Calculated properties

monoclinic NbSb2 (niobium antimonide) (C2/m) / PET-OMAD-S (machine-learned potential) / conventional cell volume 266.2 Å³ / number of formula units Z 4
orthorhombic intermetallic Cu6Zn6In (Immm) / DFT-r2SCAN / unit cell volume 353.6 Å³ / number of atoms in the cell 26 / volume per atom 13.60 Å³
orthorhombic intermetallic MgAuSn2 (Cmcm) / PET-OMat-S (machine-learned potential) / volume of the conventional unit cell 383.4 Å³ / number of atoms in the cell 16
CuAu-I-type MnPt / DFT-r2SCAN / unit cell volume 29.42 Å³ / number of formula units Z 1 / volume per atom 14.71 Å³
trigonal V2TiSi2C5 (P3m1) / DFT-r2SCAN / unit cell volume (Z = 1) 113.3 Å³
SrCdZnSi2 (I-4m2) / SevenNet-l3i5 (machine-learned potential) / cell volume V (Z = 2) 212.3 Å³
rhombohedral CdHg3Te4 (cadmium mercury telluride) (R3m) / DFT-r2SCAN / cell volume V (hexagonal axes) 850.9 Å³ / number of formula units Z 3
rhombohedral Al6WO12 (aluminum tungsten oxide) (R-3) / MS1 / volume of the conventional unit cell (hexagonal axes, Z = 3) 520.7 Å³ / volume per atom 9.134 Å³
wakefieldite (YVO4) / DFT-PBEsol / unit cell volume (Z = 4) 315.6 Å³ / volume per atom 13.15 Å³
orthorhombic InGa2BP4 (Amm2) / SevenNet-l3i5 (machine-learned potential) / cell volume 312.6 Å³ / number of formula units Z 2 / volume per atom 19.54 Å³
monoclinic PbU2O4Cl4 (C2/m) / r2SCAN+rVV10 / unit cell volume 958.3 Å³ / number of atoms in the cell 44 / volume per atom 21.78 Å³
monoclinic Cs2Pr2PaS6 (cesium praseodymium protactinium sulfide) (C2/m) / r2SCAN+rVV10 / cell volume V 735.9 Å³ / number of atoms in the cell 22
Ge-I / Tersoff (force field) / unit cell volume (8 atoms) 181.0 Å³ / volume per atom 22.63 Å³
orthorhombic SrMnIrO6 (strontium manganese iridium oxide) (Pna2_1) / DFT-r2SCAN / conventional cell volume (Z = 4) 425.2 Å³
tetragonal Ba2InNbO6 (barium indium niobium oxide) (P4mm) / r2SCAN+rVV10 / cell volume V (10 atoms) 143.1 Å³
hexagonal RuNiSi (ruthenium nickel silicide) (P-62m) / DFT-PBEsol / unit cell volume 108.3 Å³ / number of atoms in the cell 9